{"compound": "P2TeS6", "space_group": "R3", "system": "P vacancy, site 3a at 0 0 0, in the growth that favours it most", "method": "r²SCAN+rVV10 with HSE06 band edges", "formation energy with Fermi level in mid gap [eV]": 1.08}
{"compound": "Cu2HgSnSe3S", "space_group": "Cm", "system": "Sb on Sn's site, in the growth that favours it most", "method": "r²SCAN with HSE06 band edges", "remark": "further charges may be stable", "formation energy with Fermi level in mid gap [eV]": 0.47}
{"compound": "monoclinic MgBa₂Si₂O₇", "system": "Mg vacancy, growth conditions most conducive to defect formation", "method": "r²SCAN with HSE06 band edges", "formation energy with Fermi level in mid gap [eV]": 2.30}
{"compound": "SnTiCa₂Si₂O₁₀", "space_group": "No. 2", "system": "Al replacing Si, growth conditions most conducive to defect formation", "method": "r²SCAN with HSE06 band edges", "formation energy with Fermi level in mid gap [eV]": 0.75}
{"compound": "BeCd₃Te₄", "space_group": "No. 215", "system": "Cd vacancy, growth conditions most conducive to defect formation", "method": "r²SCAN+rVV10 with HSE06 band edges", "remark": "further charges may be stable", "formation energy with Fermi level in mid gap [eV]": 0.70}
{"compound": "CuDy₃GeSe₇", "space_group": "No. 173", "system": "Dy-on-Ge antisite defect, growth conditions most conducive to defect formation", "method": "r²SCAN with HSE06 band edges", "formation energy with Fermi level in mid gap [eV]": 2.13}
{"compound": "BiAl2S4", "space_group": "P4/nnc", "system": "interstitial H, in the growth that favours it most", "method": "r²SCAN with HSE06 band edges", "formation energy with Fermi level in mid gap [eV]": 1.58}
{"compound": "BaLa2ZnS5", "space_group": "I4/mcm", "system": "S vacancy, site 4c at 0 0 0, in the growth that favours it most", "method": "r²SCAN with HSE06 band edges", "remark": "further charges may be stable", "formation energy with Fermi level in mid gap [eV]": -0.30}
{"compound": "ordered Mg₀.₂₅Zn₀.₇₅S", "space_group": "No. 215", "system": "Zn-on-S antisite defect, growth conditions most conducive to defect formation", "method": "r²SCAN with HSE06 band edges", "remark": "further charges may be stable", "formation energy with Fermi level in mid gap [eV]": 2.75}
{"compound": "BeCu₂SiS₄", "space_group": "No. 121", "system": "Be vacancy, growth conditions most conducive to defect formation", "method": "r²SCAN with HSE06 band edges", "remark": "further charges may be stable", "formation energy with Fermi level in mid gap [eV]": 0.11}
{"compound": "PtZnF₆", "space_group": "No. 148", "system": "S replacing F, growth conditions most conducive to defect formation", "method": "r²SCAN with HSE06 band edges", "formation energy with Fermi level in mid gap [eV]": 3.20}
{"compound": "MgGeP2", "space_group": "I-42d", "system": "Co on Mg's site, in the growth that favours it most", "method": "r²SCAN with HSE06 band edges", "formation energy with Fermi level in mid gap [eV]": 1.73}
{"compound": "Y2MoO3(SeO3)3", "space_group": "P-1", "system": "F on O's site, site 2i at 0.08 0.6 0.38, in the growth that favours it most", "method": "r²SCAN with HSE06 band edges", "formation energy with Fermi level in mid gap [eV]": 0.52}
{"compound": "VMg₂N₃", "space_group": "No. 36", "system": "Al replacing Mg, growth conditions most conducive to defect formation", "method": "r²SCAN with HSE06 band edges", "formation energy with Fermi level in mid gap [eV]": -0.08}
{"compound": "cubic ScF₃", "system": "O replacing F, growth conditions most conducive to defect formation", "method": "r²SCAN with HSE06 band edges", "formation energy with Fermi level in mid gap [eV]": 1.85}
{"compound": "SnCu₄P₁₀", "space_group": "No. 160", "system": "P vacancy, 9b lattice site, (x, y, z) = (0.17, 0.83, 0.33), growth limit where this defect forms most easily", "method": "r²SCAN with HSE06 band edges", "formation energy with Fermi level in mid gap [eV]": 1.64}
{"compound": "SnHgAg₂Te₃S", "space_group": "No. 8", "system": "F replacing S, growth conditions most conducive to defect formation", "method": "r²SCAN+rVV10 with HSE06 band edges", "remark": "further charges may be stable", "formation energy with Fermi level in mid gap [eV]": 1.23}
{"compound": "Th₂O₉P₂", "space_group": "No. 64", "system": "C replacing O, 16g site at (0.17, 0.18, 0.42), under growth conditions most favorable to the defect", "method": "r²SCAN with HSE06 band edges", "remark": "further charges may be stable", "formation energy with Fermi level in mid gap [eV]": 4.66}
{"compound": "SrY2O4", "space_group": "Cmcm", "system": "F on O's site, site 4c at 0 0.45 0.25, in the growth that favours it most", "method": "r²SCAN with HSE06 band edges", "remark": "further charges may be stable", "formation energy with Fermi level in mid gap [eV]": -1.51}
{"compound": "ordered In₀.₅Al₀.₅N", "space_group": "No. 26", "system": "Al-on-In antisite defect, chemical potential limit: equilibrium with host decomposition phases", "method": "r²SCAN with HSE06 band edges", "formation energy with Fermi level in mid gap [eV]": 0.25}
{"compound": "CuBaSeF", "space_group": "No. 129", "system": "Mg replacing Cu, growth conditions most conducive to defect formation", "method": "r²SCAN with HSE06 band edges", "formation energy with Fermi level in mid gap [eV]": 2.03}
{"compound": "molybdenite (MoS₂)", "space_group": "No. 194", "system": "S vacancy, growth conditions most conducive to defect formation", "method": "r²SCAN+rVV10 with HSE06 band edges", "remark": "The perfect crystal gains by a distortion that a defect or a carrier set off in another calculation, so it is probably unstable at 0 K, and these numbers are for the undistorted form", "formation energy with Fermi level in mid gap [eV]": 1.53}
{"compound": "ZrCaNa₂Si₂O₇F₂", "space_group": "No. 14", "system": "Cl replacing O, crystallographic site 4e at (0.13, 0.52, 0.23), synthesis conditions most favoring the defect", "method": "r²SCAN with HSE06 band edges", "remark": "further charges may be stable", "formation energy with Fermi level in mid gap [eV]": 1.30}
{"compound": "NbLiO₂", "space_group": "No. 160", "system": "Li vacancy, growth conditions most conducive to defect formation", "method": "r²SCAN with HSE06 band edges", "formation energy with Fermi level in mid gap [eV]": -0.58}
{"compound": "CuSi2P3", "space_group": "Cc", "system": "Tb on Cu's site, in the growth that favours it most", "method": "r²SCAN with HSE06 band edges", "remark": "further charges may be stable", "formation energy with Fermi level in mid gap [eV]": 3.48}
{"compound": "BiMg₂O₆P", "space_group": "No. 62", "system": "Bi-on-Mg antisite defect, growth environment most conducive to this defect, lattice site 4c (0.41, 0.25, 0.8)", "method": "r²SCAN with HSE06 band edges", "remark": "further charges may be stable", "formation energy with Fermi level in mid gap [eV]": 0.77}
{"compound": "BiZnSr₂P", "space_group": "No. 11", "system": "Sr-on-Zn antisite defect, growth conditions most conducive to defect formation", "method": "r²SCAN+rVV10 with HSE06 band edges", "formation energy with Fermi level in mid gap [eV]": 1.77}
{"compound": "AgInS₂O₈", "space_group": "No. 12", "system": "Sn replacing In, growth conditions most conducive to defect formation", "method": "r²SCAN with HSE06 band edges", "formation energy with Fermi level in mid gap [eV]": 0.63}
{"compound": "ZnTe", "system": "Cr replacing Zn, growth conditions most conducive to defect formation", "method": "r²SCAN+rVV10 with HSE06 band edges", "remark": "further charges may be stable", "formation energy with Fermi level in mid gap [eV]": 0.91}
{"compound": "AlCd₂AgS₄", "space_group": "No. 121", "system": "Cd-on-Al antisite defect, growth conditions most conducive to defect formation", "method": "r²SCAN with HSE06 band edges", "remark": "further charges may be stable", "formation energy with Fermi level in mid gap [eV]": 0.72}
{"compound": "Ba₂Ge", "space_group": "No. 62", "system": "B replacing Ge, growth conditions most conducive to defect formation", "method": "r²SCAN with HSE06 band edges", "remark": "further charges may be stable", "formation energy with Fermi level in mid gap [eV]": 2.13}
{"compound": "Na3SbO3", "space_group": "I-43m", "system": "Sb on Na's site, in the growth that favours it most", "method": "r²SCAN with HSE06 band edges", "formation energy with Fermi level in mid gap [eV]": 2.28}